DFT results

DFT-r2SCAN gives ScAsS (P4/nmm) an energy of the cheapest swap of two unlike atoms of 3.81 eV. r²SCAN+rVV10 with HSE06 band edges predicts that a missing Se atom in triclinic GaSe$_2$ (P1, #1) (1a site (0.5, 0.89, 0.24), most favorable growth conditions for the defect) (remark: From another starting structure this defect rearranged the whole cell, so a lower form exists, its energies are upper limits, and its levels may be wrong) has a formation energy with Fermi level in mid gap of 0.85 eV. rMS-RPBEl gives RuFeP4 (P2/m) an electron effective mass of 1.06 m_e. r²SCAN+rVV10 gives tetragonal MoSi$_2$(001)/tetragonal Nb$_3$Si$_2$(100) a work of separation of 3.62 J/m², a shortest distance across of 2.39 Å and a contact potential of 1.20 eV. mBJ predicts that rhombohedral MgCd$_3$S$_4$ (R3m, #160) has a hole mass (harmonic mean over directions) of 0.668 m_e. r²SCAN+rVV10 gives monoclinic Y$_4$Sb$_2$AsTe (P2/m, #10) a nearest neighbours (Y–As) of 2.96 Å, a nearest neighbours (Y–Sb) of 3.00 Å and a nearest neighbours (Y–Te) of 3.08 Å. DFT-r2SCAN gives orthorhombic HfSn$_2$ (Cmcm, #63) a permittivity at 633 nm (ε1) of 4.8 and a permittivity at 633 nm (ε2) of 27. PET-OMat-S (machine-learned potential) gives trigonal In$_4$N$_3$As (P3m1, #156) (uniaxial strain ∥ [0001]: -3.6%, transverse dimensions constant) an energy relative to the unstrained cell of 12.48 meV/atom and a uniaxial stress, positive in tension of -5.990 GPa. DFT-r2SCAN predicts that tetragonal Ti$_2$Bi (I4/mmm, #139) has a states at Fermi level with spin-orbit coupling of 0.46 per eV per atom. r²SCAN+U predicts that monoclinic Cs$_2$SrPuO$_4$ (P2/m, #10) has a largest spin moment within a sphere of 3.56 μB. DFT-r2SCAN gives tetragonal AgMnOS (P4/nmm, #129) a mean Bader charge (Ag) of 0.51 e, a mean Bader charge (Mn) of 1.58 e, a mean Bader charge (O) of -1.25 e and a mean Bader charge (S) of -0.84 e. r²SCAN+U gives monoclinic ZnNiP$_2$O$_7$ (P2$_1$/c, #14) a field gradient Vzz (Zn) of 7.07 ×10²¹ V/m², a field gradient's asymmetry (Zn) of 0.08, a quadrupole coupling size (Zn) of 20.9 MHz, a highest NQR line (Zn) of 6.25 MHz, a field gradient Vzz (Ni) of -2.37 ×10²¹ V/m² and a field gradient's asymmetry (Ni) of 0.28. HSE06 with spin–orbit coupling gives p-type conduction in HP-clinoenstatite MgSiO$_3$ a highest power factor over relaxation time (300 K) of 19 ×10¹⁰ W/(m K² s), a highest power factor over relaxation time (600 K) of 33 ×10¹⁰ W/(m K² s) and a highest power factor over relaxation time (900 K) of 35 ×10¹⁰ W/(m K² s). r²SCAN+U predicts that monoclinic BiCo$_2$BP$_2$O$_{10}$ (P2$_1$/m, #11) has a largest spin moment within a sphere of 2.63 μB and a best other order less best altermagnet of -2.5 meV per magnetic atom. DFT-r2SCAN predicts that the Al–Se complex (Al$_{Si}$–Se$_{Si}$) in Si-I (remark: at or just beyond a band edge in HSE06) has a transition level above valence band (0/-1) of 0.89 eV. r²SCAN+rVV10 gives orthorhombic Hg$_3$Te$_2$S (Imm2, #44) a formation energy of -0.16 eV/atom. DFT-r2SCAN predicts that La2AgAl6Si4 (R-3m) has a formation energy of -0.36 eV/atom. DFT-HSE06 gives the W–H complex (W$_{Hf}$–H$_{i}$) in HfZrO$_4$ (Pc, #7) (ordered alloy) a transition level above valence band (+3/+2) of 2.90 eV, a transition level below conduction band (+3/+2) of 2.68 eV, a transition level above valence band (+2/+1) of 3.21 eV, a transition level below conduction band (+2/+1) of 2.37 eV, a transition level above valence band (+1/0) of 3.80 eV and a transition level below conduction band (+1/0) of 1.78 eV. DFT-r2SCAN gives MnGa (R-3m) (at 300 K) (remark: metallic, and in good metals electrons carry most of the heat; the lattice part leaves out scattering by electrons, so may be too high) a lattice thermal conductivity within one 100 nm grain (a) of 1.3 W/(m K), a lattice thermal conductivity within one 100 nm grain (b) of 1.3 W/(m K) and a lattice thermal conductivity within one 100 nm grain (c) of 1.4 W/(m K). DFT-r2SCAN gives orthorhombic La$_2$MgIn (Pmmm, #47) a unscreened plasma energy of free electrons of 2.96 eV, a least unscreened plasma energy over polarisations of 2.69 eV, a lowest plasmon of 11.03 eV, a plasmonic quality −ε1/ε2 at 633 nm of 0.22, a sunlight absorbed by an opaque piece of 40 % and a daylight through a 10 nm film of 25 %. DFT-r2SCAN gives tetragonal Sr$_2$TeO$_5$ (I-4, #82) a magnetic moment of 0.00 μB/atom. DFT-r2SCAN predicts that tetragonal CaPtGeSi$_2$ (I4mm, #107) has a states at the Fermi level of 0.27 per eV per atom. In experiments on unstrained Sr3V2O8 (rhombohedral, R-3m), the optical gap is 3.85 eV (fundamental absorption boundary, optical absorption). N12 gives rhombohedral Sr$_3$V$_2$O$_8$ (R-3m, #166) (-1% equibiaxial strain in (10-10)) a theoretical band gap of 3.58 eV. DFT-HSE06 predicts that F substituting for P in MoP (P3m1) (1 in 18) has a substitution energy of 1.59 eV. r²SCAN+rVV10 gives Au2InSnBi (C2/m) a unscreened plasma energy of free electrons of 5.45 eV, a least unscreened plasma energy over polarisations of 4.56 eV, a lowest plasmon of 10.91 eV, a plasmonic quality −ε1/ε2 at 633 nm of 0.69, a sunlight absorbed by an opaque piece of 27 % and a daylight through a 10 nm film of 17 %. r²SCAN with HSE06 band edges predicts that Al on Mg's site in Mg2HgCdS4 (I-42m) (in the growth that favours it most) has a formation energy with Fermi level in mid gap of -0.26 eV. DFT-r2SCAN gives tetragonal Hf$_2$Nb$_2$Cu (I4/mmm, #139) a volume of 18.3 Å³/atom. DFT-r2SCAN predicts that cubic Ho$_2$Ge$_2$O$_7$ (Fd-3m, #227) has a shear modulus of 128 GPa and a Young's modulus of 323 GPa. DFT-r2SCAN gives tetragonal La$_2$VZnN (P4/mmm, #123) an interband ε2 (3 eV) of 8.5 and an interband ε2 (5 eV) of 7.1. DFT-r2SCAN gives rhombohedral Ag$_3$VS$_3$Te (R3m, #160) (remark: doubtful) an electron effective mass of 3.91 m_e. DFT-r2SCAN gives cubic Fe$_7$Ir(211) (Im-3m, #229) a surface energy of 2.63 J/m2. r²SCAN with spin–orbit coupling predicts that conduction-band electrons in orthorhombic Zr$_3$O$_3$N$_2$ (Cmcm, #63) has a Seebeck coefficient at 300 K (doping 1e+18 per cm³) of -563 μV/K, a Seebeck coefficient at 300 K (doping 1e+19 per cm³) of -366 μV/K, a Seebeck coefficient at 300 K (doping 1e+20 per cm³) of -185 μV/K and a Seebeck coefficient at 300 K (doping 1e+21 per cm³) of -59 μV/K.